DFT results

trigonal Cd3Zn3S2Se4 [P3m1, No. 156] (-1.6% strain applied along the [1-100] axis) was studied in Stillinger-Weber (force field) (remark: without LO-TO splitting), where its highest-frequency Γ mode without LO–TO splitting equals 424 cm⁻¹.